We ran HSE06+SOC on electrons in the conduction band of stannite Cu2CdGeS4 and found that its highest power factor over relaxation time (300 K) is 1.7 ×10¹⁰ W/(m K² s), its highest power factor over relaxation time (600 K) is 6.2 ×10¹⁰ W/(m K² s) and its highest power factor over relaxation time (900 K) is 14 ×10¹⁰ W/(m K² s).

We ran r2SCAN+rVV10 on SnBiSb2 [R-3m, No. 166] and found that its unscreened plasma energy of free electrons is 8.34 eV, its least unscreened plasma energy over polarisations is 8.21 eV, its lowest plasmon is 5.14 eV, its plasmonic quality −ε1/ε2 at 633 nm is 3.0, its sunlight absorbed by an opaque piece is 10 % and its daylight through a 10 nm film is 17 %.

We ran DFT (r2SCAN) on Ba2TmRuO6 [Fm-3m, No. 225] and found that its electrons per atom (filled shells, O 2p) is 5.0 and its band centre from the valence band top (filled shells, O 2p) is -2.58 eV.

We ran r2SCAN+U on CrTiMoO6 [P42nm] and found that its mean spins with what they induce (Cr) is 3 μB and its mean spins with what they induce (Mo) is 1 μB.

When Cs2SnCl4 [Fmm2] is calculated with hybrid DFT (HSE06), the computed least direct gap is 2.51 eV.

When Ca2SnO4 [Imma, No. 74] is calculated with DFT (r2SCAN), the mean on site force constant (Ca) is 161 N/m, the mean on site force constant (Sn) is 382 N/m and the mean on site force constant (O) is 173 N/m.

When Fe6Co2Rh3Ga [P2/m, No. 10] (double counting: fixed, bands: pbesol, kelvin: 600) is calculated with PBEsol+DMFT at 600 K with a fixed double counting, the magnetic ions' share of the states at the poorer edge of the gap by DMFT, taken as 0 if there is no gap or a wide band sets it is 0.00 % and the mean lasting moment of the Fe atoms by DMFT is 2.55 μB.

When an In substitutional on Al in cubic Laves phase LaAl2 [Fd-3m, No. 227] (1 out of 16) is calculated with DFT (r2SCAN), the density of states within about 0.4 eV of the Fermi level is 0.549 states/eV per atom.

We ran HSE06+SOC on electrons in the conduction band of ZnGe(PO4)2 [C2/m, No. 12] and found that its Seebeck coefficient at 300 K (doping 1e+18 per cm³) is -388 μV/K, its Seebeck coefficient at 300 K (doping 1e+19 per cm³) is -199 μV/K and its Seebeck coefficient at 300 K (doping 1e+20 per cm³) is -62 μV/K.

When La5Co2Al3 [Cmcm, No. 63] is calculated with DFT (r2SCAN), the permittivity at 633 nm (ε1) is -3.0 and the permittivity at 633 nm (ε2) is 22.

When Hf3Ru4Bi [Im-3m] is calculated with r2SCAN+rVV10, the energy of formation is -0.51 eV per atom.

When an Ag5SiO4(0 1 0) slab [Pnnm, No. 58] (terminated by O over 2 O, from the bulk band edges) is calculated with DFT (r2SCAN), the surface electron affinity is 5.04 eV.